First-principles data

## half-Heusler MnIrSb (F-43m)
PBEsol results
conductivity spin polarization (σ_maj − σ_min)/(σ_maj + σ_min): 94 %